First-principles data

1. rutile stannic oxide, -1.5% biaxial strain in the (001) plane: PBEsol+SOC hole mass (harmonic mean over directions) 1.353 m_e